DFT results

We ran r²SCAN+U on RaCe$_{2}$Mn$_{2}$O$_{7}$ (space group I4/mmm) and found that its ε$_{2}$ at 3 eV excluding the intraband (Drude) term is 0.95 and its ε$_{2}$ at 5 eV excluding the intraband (Drude) term is 3.0.
We ran r²SCAN on AgAuCd$_{2}$ (space group Fm-3m) and found that its ε$_{2}$ at 3 eV excluding the intraband (Drude) term is 8.3 and its ε$_{2}$ at 5 eV excluding the intraband (Drude) term is 2.4.
When PdPt$_{3}$In (space group Pnma) is calculated with r²SCAN, the ε$_{2}$ at 3 eV excluding the intraband (Drude) term is 12 and the ε$_{2}$ at 5 eV excluding the intraband (Drude) term is 5.4.
We ran r²SCAN on Sr$_{2}$MgGa (space group P4/mmm) and found that its ε$_{2}$ at 3 eV excluding the intraband (Drude) term is 4.7 and its ε$_{2}$ at 5 eV excluding the intraband (Drude) term is 2.5.
We ran r²SCAN on TiCo$_{2}$Ga$_{5}$ (space group I4/mmm) and found that its ε$_{2}$ at 0.5 eV excluding the intraband (Drude) term is 34, its ε$_{2}$ at 0.75 eV excluding the intraband (Drude) term is 33, its ε$_{2}$ at 1 eV excluding the intraband (Drude) term is 32, its ε$_{2}$ at 1.25 eV excluding the intraband (Drude) term is 24, its ε$_{2}$ at 1.5 eV excluding the intraband (Drude) term is 26 and its ε$_{2}$ at 2 eV excluding the intraband (Drude) term is 28.
When Cu$_{3}$Al (space group Pnma) is calculated with r²SCAN, the ε$_{2}$ at 3 eV excluding the intraband (Drude) term is 13 and the ε$_{2}$ at 5 eV excluding the intraband (Drude) term is 6.8.
When gadolinium monotelluride (GdTe) (space group Fm-3m) is calculated with r²SCAN+rVV10, the ε$_{2}$ at 3 eV excluding the intraband (Drude) term is 2.1 and the ε$_{2}$ at 5 eV excluding the intraband (Drude) term is 9.6.
When Ag$_{2}$SnSb (space group C2/m) is calculated with r²SCAN, the ε$_{2}$ at 0.5 eV excluding the intraband (Drude) term is 87, the ε$_{2}$ at 0.75 eV excluding the intraband (Drude) term is 61, the ε$_{2}$ at 1 eV excluding the intraband (Drude) term is 44, the ε$_{2}$ at 1.25 eV excluding the intraband (Drude) term is 35, the ε$_{2}$ at 1.5 eV excluding the intraband (Drude) term is 28 and the ε$_{2}$ at 2 eV excluding the intraband (Drude) term is 23.
When rock-salt lutetium monotelluride (space group Fm-3m) is calculated with r²SCAN+rVV10, the ε$_{2}$ at 3 eV excluding the intraband (Drude) term is 1.6 and the ε$_{2}$ at 5 eV excluding the intraband (Drude) term is 10.
We ran r²SCAN on Ca$_{2}$Ag$_{4}$Ga$_{3}$Sn (space group P-4m2) and found that its ε$_{2}$ at 3 eV excluding the intraband (Drude) term is 7.2 and its ε$_{2}$ at 5 eV excluding the intraband (Drude) term is 5.1.
We ran r²SCAN on Ba$_{2}$Au$_{5}$In$_{3}$ (space group P-4m2) and found that its ε$_{2}$ at 3 eV excluding the intraband (Drude) term is 7.2 and its ε$_{2}$ at 5 eV excluding the intraband (Drude) term is 5.5.
When NiPt$_{2}$Ag (space group R-3m) is calculated with r²SCAN, the ε$_{2}$ at 3 eV excluding the intraband (Drude) term is 12 and the ε$_{2}$ at 5 eV excluding the intraband (Drude) term is 4.9.